{"compound": "tetragonal TiV5B8", "space_group": "No. 115", "method": "DFT-r2SCAN", "r2SCAN resistivity of a square wire of width 8 nm at 300 K [μΩ-cm]": 29.7}
{"compound": "Mg3PdAg", "space_group": "Cmcm", "method": "DFT-r2SCAN", "modulus of rigidity [GPa]": 28.6, "modulus of elasticity in tension [GPa]": 75.2, "Poisson ratio": 0.31, "mass density [g/cm³]": 5.34, "inverse volume compressibility [GPa]": 64.2, "universal anisotropy factor AU": 4.4}
{"compound": "trigonal Cd6Zn2SSe7", "space_group": "No. 156", "method": "Stillinger-Weber (force field)", "lowest optical phonon frequency at Γ (imaginary shown as negative) [cm^-1]": 26.13}
{"compound": "TiGa3(001) on top of Mg2NF(001)", "method": "r²SCAN+rVV10", "remark": "this method failed a lab check: work of separation", "work per unit area to separate the interface into two free surfaces [J/m2]": 1.06}
{"compound": "monoclinic C14H12Cl2Cu2N6", "space_group": "No. 15", "method": "r²SCAN+SOC", "valence-band spin splitting Δv [meV]": 0.00, "linear-in-k valence-band spin-splitting parameter [eV Å]": 0.00, "CB spin splitting [meV]": 0.00, "spin-splitting coefficient α for conduction electrons [eV Å]": 0.00}
{"compound": "tetragonal CrNiRh6", "space_group": "No. 123", "method": "DFT-r2SCAN", "resistivity–mean free path product along the worst axis [×10⁻¹⁶ Ω m²]": 6.08, "spin polarization of the current [%]": -35}
{"compound": "hexagonal Y3Rh2In4", "space_group": "No. 174", "method": "DFT-r2SCAN", "g(EF) [per eV per atom]": 0.55}
{"compound": "K2CeNpTe4", "space_group": "P2/m", "method": "r²SCAN+rVV10", "computed minimum direct energy gap [eV]": 1.04}
{"compound": "orthorhombic HgIn4Te3", "space_group": "No. 31", "method": "r²SCAN+rVV10", "formation energy [eV per atom]": -0.2}
{"compound": "Ag5S2F", "space_group": "Cm", "method": "DFT-r2SCAN", "interband ε2 at 0.5 eV": 1.4, "interband ε2 at 0.75 eV": 4.8, "interband ε2 at 1 eV": 8.0, "interband ε2 at 1.25 eV": 8.7, "interband ε2 at 1.5 eV": 7.3, "interband ε2 at 2 eV": 7.2}
{"compound": "gunningite (ZnSO4·H2O)", "method": "DFT-r2SCAN", "root-mean-square displacement of Zn along one axis at 298 K [angstrom]": 0.094, "root-mean-square displacement of H along one axis at 298 K [angstrom]": 0.164, "root-mean-square displacement of S along one axis at 298 K [angstrom]": 0.083, "root-mean-square displacement of O along one axis at 298 K [angstrom]": 0.111}
{"compound": "rhombohedral bismuth(III) selenide", "system": "bismuth antisite on the selenium site (Bi_Se), Wyckoff position 6c at (0, 0, 0.21), growth conditions giving the defect its lowest formation energy", "method": "r²SCAN+rVV10 with HSE06 band edges", "ΔHf (EF = E_VBM + Eg/2) [eV]": 0.68}